Simulation summary

Crystal	Space group	Theory	Surface energy γ [J/m²]
O₁₀Se₃Y₂(311̄) surface	C2/c, monoclinic	DFT (r2SCAN)	0.37
Fe₄MgP₂(211) surface	Pnnm, orthorhombic	DFT (r2SCAN)	1.54